DFT results

| formula | space group | method | states at the Fermi level [per eV per atom] |
|---|---|---|---|
| Zr4Cu2O | Fd-3m | DFT-r2SCAN | 0.57 |
| chromium palladium germanide (Cr₂Pd₈Ge) | Immm | DFT-r2SCAN | 0.74 |
| rubidium scandium protactinium sulfide (Rb₃Sc₂PaS₆) | C2/m | r2SCAN+rVV10 | 0.45 |
| Y₆Sb₃As₂Se | C2/m | r2SCAN+rVV10 | 0.18 |
| intermetallic La₂ScGa₂ | C2/m | DFT-r2SCAN | 0.66 |
| bismuth indium tin sulfide (BiIn₄SnS₈) | R3m | r2SCAN+rVV10 | 0.17 |
| β-TaRu | - | DFT-r2SCAN | 0.99 |
| PdAuAl2 | P4/mmm | DFT-r2SCAN | 0.21 |
| intermetallic Ir₅CuGa₄ | P4/mmm | DFT-r2SCAN | 0.26 |
| Y2RhSi3 | P6/mmm | DFT-r2SCAN | 0.41 |
| intermetallic MnPd₂Au | P4/mmm | DFT-r2SCAN | 0.31 |
| FrGaP | Immm | r2SCAN+rVV10 | 0.26 |
| intermetallic CoNiCu | P3m1 | DFT-r2SCAN | 0.69 |
| ordered BaZnSn₀.₅Si₀.₅ | P6̄m2 | DFT-r2SCAN | 0.22 |
| intermetallic Sr₂PdAl₃ | R3̄m | DFT-r2SCAN | 0.54 |
| intermetallic SrCu₂Al₂ | P4/nmm | DFT-r2SCAN | 0.49 |
| intermetallic ZrZn₂In | P4/mmm | DFT-r2SCAN | 0.33 |
| intermetallic Ca₃AgZn | P2₁/m | DFT-r2SCAN | 0.65 |
| intermetallic InGa₅Al | P4/mmm | DFT-r2SCAN | 0.34 |
| titanium nitride (Ti₆N) | P3̄1m | DFT-r2SCAN | 0.75 |
| lautite (CuAsS) | Pnma | DFT-r2SCAN | 0.016 |
| intermetallic V₇Ga₃ | C2/m | DFT-r2SCAN | 0.55 |
| intermetallic FeCo₂Pt₈ | C2/m | DFT-r2SCAN | 0.78 |
| intermetallic YPt₆Ga₄ | P6̄m2 | DFT-r2SCAN | 0.43 |
| calcium titanium iridium silicide (Ca₂TiIr₄Si₃) | P4̄m2 | DFT-r2SCAN | 0.41 |
| intermetallic Mg₅Ni₆Sn | Cmmm | DFT-r2SCAN | 0.57 |
| Li2Ac3OsO9 | P-3m1 | DFT-r2SCAN | 0.29 |
| intermetallic Mn₄Co₅Ga | P4/mmm | DFT-r2SCAN | 0.63 |
| terbium copper silicide (Tb₃Cu₄Si₄) | Immm | DFT-r2SCAN | 0.20 |
| calcium silver phosphide (Ca₃Ag₃P) | Cmcm | DFT-r2SCAN | 0.31 |
| La8GaGe5 | I-4 | DFT-r2SCAN | 0.55 |
| copper germanide (Cu₅Ge₄) | C2 | DFT-r2SCAN | 0.32 |